r²SCAN predicts that rhombohedral Sc4Ag2ZnGa (R-3m) has a mean Bader charge (Sc) of 1.51 e, a mean Bader charge (Ag) of -1.53 e, a mean Bader charge (Zn) of -1.35 e and a mean Bader charge (Ga) of -1.61 e.

HSE gives tetragonal Li2AgPSe4 (I-42m) a median energy of the optical transitions of 6.552 eV and an energy of mixing from Li3PSe4 and Ag3PSe4 in the I-42m structure of -10.26 meV/atom.

r2SCAN+rVV10 predicts that amorphous Nb0.7La0.3O2.2 (remark: a learned potential made the glass) has a density of 5.046 g/cm³, a Young's modulus of 75.7 GPa, a mean coordination of the cations of 6.19, a mean bond length of 2.163 Å and a formation energy of -3.15 eV/atom.

r2SCAN+DMFT at 600 K with a fixed double counting, paramagnetic gives V4SiC3 (P63/mmc) a paramagnet's gap by DMFT of 0.0 eV, a mass enhancement by DMFT of 1.18, an electronic heat capacity coefficient γ by DMFT, per formula unit of 16.0 mJ/(mol K²), a largest instantaneous local moment along one axis by DMFT of 1.76 μB and a paramagnet's largest lasting local moment along one axis by DMFT of 0.17 μB.